First-principles data

Task: estimate the DFT (r2SCAN) result for post-perovskite calcium iridate.
Answer: mean linear CTE at 300 K 8.0 ppm/K, average linear thermal expansion coefficient between 300 and 1000 K 9.4 ppm/K, full-QHA average linear expansion coefficient α at 300 K 8.3 ppm/K, mean Gruneisen coefficient γ(300 K) 1.44, isochoric temperature derivative of pressure at 300 K 4.1 MPa/K and ZPE-induced relative change in equilibrium volume 0.73 % of volume

Task: estimate the DFT (r2SCAN) result for VSi2 (Fddd).
Answer: V RMS displacement per axis at 0 K 0.035 Å and Si RMS displacement per axis at 0 K 0.046 Å

Q: What does DFT (r2SCAN) give for tetragonal intermetallic Sc3RuRh2 (P4/mmm)?
A: The distance between the nearest scandium and ruthenium atoms is 2.75 Å and the distance between the nearest scandium and rhodium atoms is 2.76 Å.

Task: estimate the DFT (r2SCAN) result for orthorhombic Hf (hafnium) (Cmcm).
Answer: average volume of hafnium atoms by Bader partitioning 22.2 Å^3

Q: What does hybrid DFT (HSE06) give for Ti on Nb's site in Ba2GaNbO6 (Fm-3m) (remark: further charges may be stable)?
A: The (−/+) defect level above the top of the valence band is 0.87 eV and the (−/+) defect level below the bottom of the conduction band is 3.94 eV.

Task: estimate the DFT (r2SCAN) result for trigonal bismuth scandium vanadium oxide (BiScV2O8) (P-3m1).
Answer: effective mass of electrons 1.80 mₑ

Task: estimate the r2SCAN+rVV10 result for a fcc Pt(100)/sillenite Bi12SiO20(110) stack.
Answer: closest atomic contact across the interface 2.05 Å and potential step due to the interface dipole 1.38 eV

Task: estimate the r2SCAN+rVV10 result for KRbTe (F-43m).
Answer: calculated direct band gap 2.491 eV

Q: What does r2SCAN+rVV10 give for a hexagonal Li3As(10-10)/cubic GaN(110) stack?
A: The work of interfacial separation is 1.20 J m-2, the closest atomic contact across the interface is 1.89 Å and the potential step due to the interface dipole is -1.51 eV.

Q: What does hybrid DFT (HSE06) give for a N dopant on an O site (N_O) in tetragonal Y2Mo3O12 (yttrium molybdate) (P-421m) (Wyckoff position 4e at (0.37, 0.87, 0.69))?
A: The (0/+) defect level above the top of the valence band is 0.87 eV, the (0/+) defect level below the bottom of the conduction band is 4.16 eV, the (−/0) defect level above the top of the valence band is 2.36 eV and the (−/0) defect level below the bottom of the conduction band is 2.67 eV.

Q: What does DFT (r2SCAN) give for orthorhombic AgSbSn (Amm2)?
A: The DOS near E_F (about ±0.2 eV) is 0.372 states/eV per atom, the mean magnitude of the group velocity on the Fermi surface is 9.866 10⁵ m/s, the direction-averaged Drude plasma frequency is 7.204 eV and the directionally averaged resistivity–mean free path product is 11.71 10⁻¹⁶ Ω m².

Task: estimate the DFT-PBEsol result for Cu3AsS4 (P-43m) (+1.6% biaxial strain in the (001) plane) (remark: without LO-TO splitting).
Answer: highest Γ-point phonon frequency 326 cm⁻¹

Q: What does DFT (r2SCAN) give for Y2Mg3P4 (P2/m)?
A: The net magnetization is 0.00 μB per atom.

Q: What does PBEsol+DMFT at 600 K with a fixed double counting give for monoclinic intermetallic FeCo6 (C2/m)?
A: The magnetic-ion contribution to the states at the poorer edge of the DMFT gap (0 if there is no gap or a wide band sets it) is 0.00 % and the DMFT average long-lived local moment per Fe atom is 2.30 μ_B.

Task: estimate the RPBE result for the (001) face of orthorhombic intermetallic Ti5Co6Al (Immm) (slab: large).
Answer: E_ad of O using RPBE -2.263 eV

Q: What does DFT (r2SCAN) give for hexagonal intermetallic Zr6NiSn2 (P-62m)?
A: The average volume of zirconium atoms by Bader partitioning is 18.5 Å^3, the average volume of nickel atoms by Bader partitioning is 22.3 Å^3 and the average volume of tin atoms by Bader partitioning is 30.2 Å^3.

Q: What does DFT (r2SCAN) give for tetragonal intermetallic Ca2Pd3ZnGa4 (P-4m2)?
A: The σ_abs/V for a small spherical nanoparticle in water at λ = 400–700 nm is 32 μm²/μm³ and the σ_abs/V for a small spherical nanoparticle in water at λ = 700–1350 nm is 3.1 μm²/μm³.

Task: estimate the r2SCAN + spin-orbit coupling result for electrons in the conduction band of monoclinic barium copper thorium sulfide (Ba2Cu2ThS5) (C2/m) (remark: The undoped crystal's own electrons and holes change the coefficient by 10 μV/K or more up to 10¹⁸ per cm³ at 900 K, and the second set's often at heavier doping and lower temperature too. Those values hang on the gap, and on giving electrons and holes the same relaxation time. r2SCAN usually makes a gap too narrow).
Answer: Seebeck coefficient at 600 K and a carrier concentration of 1e+18 cm⁻³ -533 uV/K, Seebeck coefficient at 600 K and a carrier concentration of 1e+19 cm⁻³ -336 uV/K and Seebeck coefficient at 600 K and a carrier concentration of 1e+20 cm⁻³ -156 uV/K

Q: What does DFT (r2SCAN) give for cubic yttrium aluminum carbide (Y6Al2C) (Fm-3m)?
A: The L* value is 74, the redness (a*) is 5, the yellowness (b*) is -1 and the chroma in the CIE L*a*b* colour space is 5.

Q: What does r2SCAN+rVV10 give for NbSeO4 (P1)?
A: The crystal density is 4.46 g/cm³, the energy above the convex hull of competing phases is 61 meV/atom and the cohesive energy of the solid is 5.42 eV atom⁻¹.

Task: estimate the r2SCAN with HSE06 band edges result for O vacancy in beta-MgMoO4 (C2/m) (site 8j at 0.14 0.36 0.61, in the growth that favours it most).
Answer: E_form (E_F at midgap) 1.19 eV

Task: estimate the learned potential, on a structure that it relaxed and DFT didn't result for the (213) face of tetragonal intermetallic Co5Ir2Pd8 (I4/m) (slab: large).
Answer: ML-potential ΔE_ads(H2O) on the ML-relaxed, not DFT-relaxed, structure -0.50 eV, ML-potential ΔE_ads(NH3) on the ML-relaxed, not DFT-relaxed, structure -1.19 eV and MLIP adsorption energy difference (H2O minus NH3) on an MLIP-relaxed structure without DFT relaxation 0.69 eV

Q: What does PET-OMat-S+D3(BJ) (machine-learned potential) give for Bi3SbSeTe5 (R3m)?
A: The Hill-averaged shear modulus G_H is 16.75 GPa, the VRH Young's modulus is 43.21 GPa, the elastic constant C11 is 61.75 GPa, the elastic constant C12 is 19.62 GPa, the elastic constant C13 is 26.15 GPa and the elastic constant C33 is 43.13 GPa.

Task: estimate the DFT-PBEsol result for NaBiTa2O6 (Fm-3m).
Answer: DOS near E_F (about ±0.2 eV) 0.350 states/eV per atom